Computed values

HSE06 under pressure (with r2SCAN's cells and pressures) run on tetragonal thallium pertechnetate finished: dE_g/d ln V of the lowest direct gap (HSE06) = 7.08 eV